Simulation summary

magnesium sulfide (P6_3mc), at 600 K / r2SCAN meta-GGA / median mean free path of heat carriers: 25 nm / median heat-carrier speed: 3.2 km/s / thermal-conductivity-weighted median phonon lifetime: 6.9 ps
CaTiN2 (Pmmn), at 300 K / r2SCAN meta-GGA / median mean free path of heat carriers: 8.7 nm / median heat-carrier speed: 3.8 km/s / thermal-conductivity-weighted median phonon lifetime: 2.8 ps
MgAsS3 (C2/m), at 600 K / r2SCAN+rVV10 / median mean free path of heat carriers: 29 nm / median heat-carrier speed: 2.9 km/s / thermal-conductivity-weighted median phonon lifetime: 8.0 ps
Ba3CoScO6 (R-3c), at 600 K / r2SCAN+U / median mean free path of heat carriers: 11 nm / median heat-carrier speed: 2.9 km/s / thermal-conductivity-weighted median phonon lifetime: 4.6 ps